First-principles data

SrPdPtBi2 in #11 / r2SCAN+rVV10 / mean atoms-in-molecules (AIM) basin volume for Sr: 20.2 Å3 / mean atoms-in-molecules (AIM) basin volume for Pd: 24.4 Å3 / mean atoms-in-molecules (AIM) basin volume for Pt: 25.5 Å3 / mean atoms-in-molecules (AIM) basin volume for Bi: 27.8 Å3
K3LaSb2O6 in P-3m1 / r²SCAN / mean atoms-in-molecules (AIM) basin volume for K: 20.2 Å3 / mean atoms-in-molecules (AIM) basin volume for La: 18.4 Å3 / mean atoms-in-molecules (AIM) basin volume for Sb: 27.1 Å3 / mean atoms-in-molecules (AIM) basin volume for O: 17.8 Å3